Simulation summary

r2SCAN meta-GGA run on monoclinic Cu3 Ga1 In2 Se6 (C2) finished: electric field gradient V_zz at Ga = 0.30 ×10²¹ V/m², η of the EFG at Ga = 0.67, magnitude of the Ga quadrupole coupling constant = 1.25 MHz, highest zero-field quadrupole resonance frequency of the Ga nuclei = 0.669 MHz